Calculations on Rh<sub>7</sub>HfAs<sub>2</sub> (I4/mmm, no. 139) with r2SCAN yield a worst-axis ρ<sub>0λ</sub> of 27.0 ×10⁻¹⁶ Ω m². Calculations on CoC4O4·4H2O (C2/c) with r2SCAN+U+rVV10 yield a C<sub>11</sub> of 37.7 GPa, a C<sub>12</sub> of 45.0 GPa, a C<sub>13</sub> of 13.4 GPa, a C<sub>22</sub> of 118 GPa, a C<sub>23</sub> of 23.4 GPa and a C<sub>33</sub> of 40.9 GPa. With r2SCAN, we obtain for Ca4YMg5 (P4/mmm) a PDOS(E<sub>F</sub>) of calcium 3d orbitals per eV per atom of Ca of 0.79 and a PDOS(E<sub>F</sub>) of yttrium 4d orbitals per eV per atom of Y of 1.19. With SevenNet-l3i5 (machine-learned potential), we obtain for Zr<sub>3</sub>Zn (Pmmn, no. 59) a frequency of the lowest Γ-point optical mode (negative values denote imaginary frequencies) of 28.13 cm^-1.